Simulation summary

With r2SCAN+U, we obtain for V2O3F [Amm2] (at T = 300 K) an ω at 50% κ_ph accumulation of 126 1/cm and an ω at 90% κ_ph accumulation of 293 1/cm.
With r2SCAN meta-GGA, we obtain for alpha-Cu2P2O7 [C2/c] (at T = 300 K) an ω at 50% κ_ph accumulation of 75 1/cm.
Calculations on Ba3Sr2Si2N6 [C2/c] (at T = 600 K) with r2SCAN meta-GGA yield an ω at 50% κ_ph accumulation of 49 1/cm and an ω at 90% κ_ph accumulation of 317 1/cm.
With r2SCAN+rVV10, we obtain for Ba3Te2Se [P-3m1] (at 600 K) an ω at 50% κ_ph accumulation of 47 1/cm and an ω at 90% κ_ph accumulation of 83 1/cm.
With r2SCAN+U, we obtain for SrMnO3 [C2221] (at 600 K) an ω at 50% κ_ph accumulation of 129 1/cm and an ω at 90% κ_ph accumulation of 488 1/cm.
Calculations on strontium yttrium silver selenide (SrYAgSe3) [P21/m] (at T = 300 K) with r2SCAN+rVV10 yield an ω at 50% κ_ph accumulation of 32 1/cm and an ω at 90% κ_ph accumulation of 123 1/cm.
With r2SCAN meta-GGA, we obtain for calcium yttrium bismuth oxide (Ca2YBiO6) [R3] (at T = 600 K) an ω at 50% κ_ph accumulation of 57 1/cm and an ω at 90% κ_ph accumulation of 148 1/cm.
With r2SCAN+U, we obtain for hafnium vanadium oxide (HfVO4) [C2/m] (at T = 300 K) an ω at 50% κ_ph accumulation of 55 1/cm and an ω at 90% κ_ph accumulation of 207 1/cm.
With r2SCAN+rVV10, we obtain for VO(PO4) [P4/n] (at T = 600 K) an ω at 50% κ_ph accumulation of 126 1/cm and an ω at 90% κ_ph accumulation of 384 1/cm.
With r2SCAN meta-GGA, we obtain for indium aluminum oxide (InAlO3) [P63/mmc] (at T = 600 K) an ω at 50% κ_ph accumulation of 95 1/cm and an ω at 90% κ_ph accumulation of 310 1/cm.
With r2SCAN+rVV10, we obtain for gallium tin telluride (Ga2SnTe) [I-42d] (at T = 300 K) an ω at 50% κ_ph accumulation of 29 1/cm and an ω at 90% κ_ph accumulation of 78 1/cm.
Calculations on rubidium magnesium fluoride (Rb4MgF6) [R-3c] (at T = 300 K) with r2SCAN meta-GGA yield an ω at 50% κ_ph accumulation of 33 1/cm and an ω at 90% κ_ph accumulation of 161 1/cm.